Tl2AgBSe4 [P-1, #2] by r2SCAN+rVV10 → cell volume V 423.4 Å³, number of atoms in the cell 16
Ba4BiAsO8 [Cmmm] by r2SCAN+D3(BJ)+SOC → cell volume V 463.9 Å³, number of atoms in the cell 28
ScMgRu2 [Fm-3m, #225] by r2SCAN → cell volume V (16 atoms) 249.6 Å³
Fr3Ni2O4 [P21/m, #11] by r2SCAN+U → cell volume V 376.7 Å³, number of formula units Z 2
ScIr6P4 [P-6] by r2SCAN → cell volume V (Z = 1) 159.8 Å³, volume per atom 14.53 Å³
Mo6PtRh [Pm-3, #200] by PBEsol → cell volume V 120.7 Å³, number of atoms in the cell 8
InGaAlN3 [P3m1, #156] by PBEsol → cell volume V (Z = 1) 74.32 Å³, volume per atom 12.39 Å³
TiTa5Nb6 [Immm, #71] by r2SCAN → cell volume V (24 atoms) 431.0 Å³, volume per atom 17.96 Å³
K2VO(SeO4)2 [Cc, #9] by r2SCAN+U+rVV10 → cell volume V (56 atoms) 847.8 Å³
TlPdTe [C2/m, #12] by r2SCAN+rVV10 → cell volume V 320.9 Å³, number of formula units Z 4
Mg3Al2O6 [R3m, #160] by PBEsol → cell volume V (hexagonal axes) 346.8 Å³, number of formula units Z 3
Ge5Se4S [C2/m, #12] by HSE06+D3 → cell volume V 888.8 Å³, number of formula units Z 4